Calculated properties

## ZnCdSb2O7 (Imma)
MACE-MPA-0 (machine-learned potential) results
lowest Γ-point phonon frequency excluding acoustic modes (imaginary reported as negative): -71.20 cm^-1

## CsAu3Te2 (P-3m1)
PBEsol results
lowest Γ-point phonon frequency excluding acoustic modes (imaginary reported as negative): 10.62 cm^-1
mean high-frequency relative permittivity: 7.526
isotropically averaged refractive index n(λ → ∞): 2.743